1. orthorhombic HfNaCsO3 (Cmcm, No. 63): r²SCAN mean atomic volume 17.4 Å3/atom
2. triclinic V2Br5Cl (P1, No. 1): r2SCAN+U+rVV10 number of electrons in occupied 3d states per V atom 3.5, occupied V 3d band center relative to the valence band maximum -1.72 eV, number of electrons in occupied 4p states per Br atom 5.3, occupied Br 4p band center relative to the valence band maximum -2.04 eV, number of electrons in occupied 3p states per Cl atom 5.4, occupied Cl 3p band center relative to the valence band maximum -2.82 eV
3. cubic Ba4Sb6O19 (I23, No. 197), fluorine substituting for oxygen, Wyckoff position 2a (0, 0, 0): r2SCAN with HSE06 band edges (remark: further charges may be stable) (+/0) charge transition level below the CBM 0.05 eV
4. monoclinic Ca8Sr4Ba (C2/m, No. 12): GGA-PBEsol Θ_D (elastic) 162.4 K
5. Rb3Tm2Cu4Br13 (Pn-3): r2SCAN+rVV10 mean Bader charge on rubidium atoms 0.87 e, mean Bader charge on thulium atoms 2.01 e, mean Bader charge on copper atoms 0.55 e, mean Bader charge on bromine atoms -0.68 e
6. monoclinic HfAg2Te3(100) (C2/m, No. 12), outermost layer Ag, subsurface Te, from the bulk band edges: HSE surface ionization potential 4.87 eV
7. monoclinic Fe2Sr2CP2 (C2/m, No. 12): PET-OMat-S (machine-learned potential) Hill shear modulus 45.00 GPa, aggregate Young's modulus Y (VRH) 112.7 GPa, Poisson's ratio (Voigt–Reuss–Hill average) 0.252, longitudinal wave velocity of the polycrystalline aggregate 5.271 km s⁻¹, transverse elastic wave velocity in the polycrystal 3.034 km s⁻¹, Θ_D (elastic) 386.3 K
8. ScSbSe (P4/nmm): r²SCAN mean atomic volume 24.4 Å3/atom